Calculations on Cu3Ta (Pmmn, No. 59) with LDA yield a DOS within ~0.4 eV of E_F of 0.351 states/eV per atom.
Calculations on neutral V_Fr in WFr2F6 (Fm-3m, No. 225) (36-atom cell) with r2SCAN (remark: doubtful: the average over energy may be far from the value at the Fermi level itself, and can even change the other way) yield a DOS within ~0.4 eV of E_F of 0.961 states/eV per atom.
Calculations on TaSr6O8 (Fm-3m, No. 225) (-3% biaxial strain in the (001) plane) with r2SCAN yield a DOS within ~0.4 eV of E_F of 0.314 states/eV per atom, an E_strain of 18.78 meV per atom and an average in-plane stress (tensile positive) of -5.757 GPa.
Calculations on neutral H_i in VW3S5Se3 (P3m1, No. 156) (36-atom cell) with LDA yield a DOS within ~0.4 eV of E_F of 0.169 states/eV per atom, a total spin moment m_s of the cell of 0.002 μ_B and a largest on-site spin moment of 0.001 μ_B.
Calculations on Pt2Sn2TiSe10 (C2/m, No. 12) (at 3 GPa) with LDA yield a DOS within ~0.4 eV of E_F of 0.243 states/eV per atom.
With r2SCAN, we obtain for VSrO3 (R-3m, No. 166) (remark: doubtful: the cells may be in different spin or electronic states, so their differences needn't come from the stated change) a DOS within ~0.4 eV of E_F of 0.348 states/eV per atom.
With r2SCAN, we obtain for W3TaHf4Si4 (I-42m, No. 121) (-2.25% biaxial strain in the (001) plane) (remark: doubtful) a DOS within ~0.4 eV of E_F of 0.415 states/eV per atom.
With BLYP, we obtain for neutral antisite vanadium on the Mg sublattice (site 3 of 3) in FeVMg6O8 (P4/mmm, No. 123) (32-atom cell) a DOS within ~0.4 eV of E_F of 0.308 states/eV per atom, a spin polarisation near the Fermi level of -3.99 %, a total spin moment m_s of the cell of 15.35 μ_B and a largest on-site spin moment of 3.296 μ_B.
With LDA, we obtain for TiPt2SSe5 (P3m1) a DOS within ~0.4 eV of E_F of 0.271 states/eV per atom.
With rev-vdW-DF2, we obtain for ordered Hf0.5Ti0.5Te2 (P-3m1, No. 164) a DOS within ~0.4 eV of E_F of 0.451 states/eV per atom.
Calculations on CaMgCu2 (P4/mmm) with revTPSS yield a DOS within ~0.4 eV of E_F of 0.435 states/eV per atom.
With HSEsol, we obtain for GaInCdZnAg2 (Pm, No. 6) (2 + 2 superlattice) (remark: doubtful: the cells may differ in a second way, such as a distortion that only some of them made, so their differences needn't come from the stated change) a DOS within ~0.4 eV of E_F of 0.205 states/eV per atom.